Calculated properties

Zn2SiO4 (I-42d), temperature: 300 by Boltzmann equation in PET-MAD, on a structure that the potential relaxed and DFT didn't => direction-averaged lattice thermal conductivity at 300 K from the phonon BTE with a machine-learning interatomic potential 11.26 W/(m K), lattice thermal conductivity along the most conductive direction at 300 K from the Boltzmann transport equation with a machine-learned potential 11.87 W/(m K), smallest principal value of the MLIP-based BTE lattice thermal conductivity tensor at 300 K 10.96 W/(m K), κL,max/κL,min at 300 K (MLIP, BTE) 1.08, average isotopically pure lattice thermal conductivity at 300 K (BTE, machine-learning potential) 11.57 W/(m K), mode-averaged relative phonon linewidth ⟨Γ/ω⟩ (MLFF + BTE, 300 K) 1.24 %